Simulation summary

Compound  Symmetry  Case  Theory  Remark  Result
Zr5MoN  Fd-3m  -  DFT (PBEsol)  -  total magnetic moment per atom 0.00 μB/atom
SrPdBi2O6  R3  silicon substituting for bismuth (SiBi) (site 2 of 2), site fraction 1/8  DFT-LDA  doubtful: it includes the strain energy of another functional's geometry  substitutional energy -2.21 eV
Ba2PbOsO6  P-1  -  r2SCAN meta-GGA  -  DOS at the Fermi level 0.37 per eV per atom
Cs2LiRh3F12  R-3m  -  r2SCAN meta-GGA  -  elastic constant C11 96.2 GPa; elastic constant C12 35.7 GPa; elastic constant C13 22.4 GPa; elastic constant C33 82.1 GPa; elastic constant C44 18.0 GPa; elastic constant C14 -3.8 GPa
CaPtAl  Pnma  dilute Sc impurity  r2SCAN meta-GGA  it replaces Ca  heat of solution ΔH_sol at the solubility limit 0.28 eV; volume change -6.9 Å³ per solute atom
Ba2SrBi2  Cmc21  -  r²SCAN+rVV10  -  effective mass of electrons 0.37 m0
β-gallium sesquioxide  C2/m  titanium interstitial (Ti_i)  r²SCAN with HSE06 band edges  further charges may be stable  (2+/+) double donor level above the valence band 4.06 eV; (2+/+) double donor level below the conduction band 0.12 eV
MnFe14Ge  Cmmm  -  r2SCAN meta-GGA  -  first-neighbor distance r(Fe–Fe) 2.44 Å; Fe–Ge nearest-neighbor distance 2.49 Å; Mn–Fe nearest-neighbor distance 2.49 Å